## Cu4ZrTe4 (I-42m, no. 121), 300 K
r²SCAN+rVV10 results
percentage ratio of third-order to harmonic forces under classical thermal sampling: 19
100 × τ_4ph⁻¹/τ_total⁻¹ for heat-carrying modes: 10
percentage of lattice thermal conductivity from wave-like tunnelling: 2

## AsSBr (P2_1/c, no. 14), 600 K
r²SCAN+rVV10 results
percentage ratio of third-order to harmonic forces under classical thermal sampling: 23
100 × τ_4ph⁻¹/τ_total⁻¹ for heat-carrying modes: 19
percentage of lattice thermal conductivity from wave-like tunnelling: 20

## hcp Hf (P63/mmc), at 300 K
DFT-r2SCAN results
percentage ratio of third-order to harmonic forces under classical thermal sampling: 14
100 × τ_4ph⁻¹/τ_total⁻¹ for heat-carrying modes: 11
percentage of lattice thermal conductivity from wave-like tunnelling: 0.00

## AgCr4SnSe8 (F-43m, no. 216), 600 K
DFT-r2SCAN results
percentage ratio of third-order to harmonic forces under classical thermal sampling: 27
100 × τ_4ph⁻¹/τ_total⁻¹ for heat-carrying modes: 13
percentage of lattice thermal conductivity from wave-like tunnelling: 12

## Zr2TiO6 (P4_2/mnm, no. 136), 300 K
DFT-r2SCAN results
percentage ratio of third-order to harmonic forces under classical thermal sampling: 14
100 × τ_4ph⁻¹/τ_total⁻¹ for heat-carrying modes: 18
percentage of lattice thermal conductivity from wave-like tunnelling: 19

## Sr3WO6 (P21/c), at 300 K
DFT-r2SCAN results
percentage ratio of third-order to harmonic forces under classical thermal sampling: 16
100 × τ_4ph⁻¹/τ_total⁻¹ for heat-carrying modes: 20
percentage of lattice thermal conductivity from wave-like tunnelling: 28

## Zr2Pd2InBi (I-42d, no. 122), 300 K
DFT-r2SCAN results
percentage ratio of third-order to harmonic forces under classical thermal sampling: 15
100 × τ_4ph⁻¹/τ_total⁻¹ for heat-carrying modes: 3
percentage of lattice thermal conductivity from wave-like tunnelling: 2

## GdUH2I4 (P-6m2, no. 187), 300 K
r²SCAN+rVV10 results
percentage ratio of third-order to harmonic forces under classical thermal sampling: 19
100 × τ_4ph⁻¹/τ_total⁻¹ for heat-carrying modes: 8
percentage of lattice thermal conductivity from wave-like tunnelling: 1